Calculated properties

manganese ruthenium rhodium antimonide (MnRuRhSb) (No. 216) by r2SCAN → density 10.4 g/cm³